Calculated properties

r2SCAN+rVV10 run on CrAsSe3 (No. 62) finished: band centre from the valence band top (filled shells, Se 4p) = -3.01 eV
r2SCAN+rVV10 run on AuGaTe2 (P1) finished: band centre from the valence band top (filled shells, Te 5s) = -11.30 eV, electrons per atom (filled shells, Te 5p) = 4.3, band centre from the valence band top (filled shells, Te 5p) = -2.92 eV
r2SCAN+rVV10 run on IrGd6I10 (No. 2) finished: band centre from the valence band top (filled shells, I 5p) = -4.11 eV
r2SCAN+rVV10 run on SnGa2BaS6 (No. 15) finished: band centre from the valence band top (filled shells, Sn 5s) = -7.84 eV, electrons per atom (filled shells, Sn 5p) = 1.9, electrons per atom (filled shells, S 3p) = 4.7, band centre from the valence band top (filled shells, S 3p) = -2.08 eV